DFT results

Compound  Symmetry  Theory  Result
Sn3CGe2  I-4m2  HSE06 hybrid DFT  volume of the unit cell 286.8 Å³; number of atoms in the cell 12; volume per atom 23.90 Å³
tetragonal CaBeSi₂S₆  P4/nbm  r²SCAN+rVV10  volume of the unit cell 843.6 Å³; number of formula units Z 4
RhPt3  Pm-3m  rev-vdW-DF2  volume of the unit cell (4 atoms) 60.37 Å³
Fe5Al4Si  P4/mmm  DFT (PBEsol)  volume of the unit cell (10 atoms) 112.1 Å³
orthorhombic Al₃NP₂  Imm2  DFT (PBEsol)  volume of the unit cell 197.2 Å³; number of atoms in the cell 12
monoclinic NbTe₄Br  C2/c  r²SCAN+rVV10  volume of the unit cell 735.8 Å³; number of formula units Z 4
ZrGeO4  Cmmm  TPSS  volume of the unit cell (12 atoms) 137.1 Å³
tetragonal NaMgAs  P4/nmm  DFT (PBE)  volume of the unit cell (Z = 2) 140.4 Å³